Simulation summary

According to DFT-r2SCAN, CaAg(CO3)2 [C2/c] has a zz component of the C electric-field-gradient tensor in its principal axis system of 2.96 ×10²¹ V/m² and an EFG asymmetry parameter η at the C site of 0.09.

According to r2SCAN+rVV10, Sr2ZnO2Br2 [I4/mmm] has a zz component of the Sr electric-field-gradient tensor in its principal axis system of 1.93 ×10²¹ V/m², an EFG asymmetry parameter η at the Sr site of 0.00, a magnitude of the Sr quadrupole coupling constant of 14.2 MHz, a maximum strontium nuclear quadrupole resonance (NQR) frequency of 2.37 MHz, a zz component of the Zn electric-field-gradient tensor in its principal axis system of 14.5 ×10²¹ V/m² and an EFG asymmetry parameter η at the Zn site of 0.00.